According to HSE06 hybrid DFT, Mg4Sr4Si3Ge [Pm] has a ΔH_f of -0.47 eV atom⁻¹.
At the r²SCAN+SOC level, PtPdAgGa intermetallic [P4mm] (remark: doubtful: it includes the strain energy of another functional's geometry) shows a ΔH_f of -0.42 eV atom⁻¹.